Calculated properties

ordered InSe<sub>0.5</sub>S<sub>0.5</sub> (P2<sub>1</sub>/m); rev-vdW-DF2; formation energy from the elements -0.53 eV atom⁻¹
BrIRh<sub>2</sub>S<sub>2</sub> (Cm); r²SCAN+rVV10; formation energy from the elements -0.50 eV atom⁻¹
Au6Hg5 (P63/mcm); r²SCAN; formation energy from the elements -0.01 eV atom⁻¹
Ba<sub>2</sub>Pd<sub>17</sub> (R-3m); r²SCAN; formation energy from the elements -0.21 eV atom⁻¹
Ru<sub>3</sub>Sb<sub>2</sub>Ti<sub>2</sub> (R3m); PBEsol; formation energy from the elements -0.57 eV atom⁻¹
C2CeCo (Amm2); r²SCAN; formation energy from the elements -0.32 eV atom⁻¹
AuCoSe<sub>2</sub> (R-3m); r²SCAN+rVV10; formation energy from the elements -0.25 eV atom⁻¹
Ag<sub>3</sub>V (Pm-3m); WC; formation energy from the elements 0.33 eV atom⁻¹
LiH<sub>2</sub>C<sub>5</sub>O<sub>4</sub> (P-1); r²SCAN; formation energy from the elements -0.90 eV atom⁻¹
CGa<sub>2</sub>Sc<sub>4</sub> (I4/mmm); HSE06; formation energy from the elements -0.62 eV atom⁻¹
Nb<sub>3</sub>Ni<sub>4</sub> (I4/mmm); r²SCAN; formation energy from the elements -0.18 eV atom⁻¹
AgBa<sub>2</sub>CuGe<sub>6</sub> (Amm2); vdW-DF-cx (remark: doubtful: it includes the strain energy of another functional's geometry); formation energy from the elements -0.44 eV atom⁻¹
AgCo<sub>4</sub>Ni<sub>3</sub> (P3m1); PET-OMat-S (machine-learned potential); formation energy from the elements 0.12 eV atom⁻¹
GaSc<sub>2</sub>Zr (P4/mmm); PBEsol; formation energy from the elements -0.35 eV atom⁻¹
Ni<sub>2</sub>RuSc<sub>5</sub> (I4/mcm); r²SCAN; formation energy from the elements -0.41 eV atom⁻¹
Br<sub>6</sub>CaNiRb<sub>2</sub> (Fm-3m); r²SCAN+U+rVV10; formation energy from the elements -1.67 eV atom⁻¹
SrGe2As2 (P42mc); r²SCAN+rVV10; formation energy from the elements -0.57 eV atom⁻¹
H<sub>2</sub>In<sub>2</sub>SSe (P1), 1 + 1 superlattice; MS0 (remark: doubtful: it includes the strain energy of another functional's geometry); formation energy from the elements -0.37 eV atom⁻¹
Ba<sub>3</sub>Ho<sub>2</sub>P<sub>4</sub>S<sub>16</sub> (Pbcn); vdW-DF2; formation energy from the elements -1.27 eV atom⁻¹
SrLaMg10 (Pmmm); r²SCAN; formation energy from the elements -0.07 eV atom⁻¹
Ni5Zn2 (Cccm); r²SCAN; formation energy from the elements -0.04 eV atom⁻¹
Hf<sub>4</sub>Ru<sub>5</sub>Y (P4/mmm); r²SCAN; formation energy from the elements -0.77 eV atom⁻¹
CuAu-ordered Ga<sub>0.5</sub>Al<sub>0.5</sub>N (P-4m2); PET-MAD-S 1.6+D3(BJ) (machine-learned potential); formation energy from the elements -1.20 eV atom⁻¹
Bi<sub>3</sub>Sb (Pmm2); r²SCAN+rVV10; formation energy from the elements 0.01 eV atom⁻¹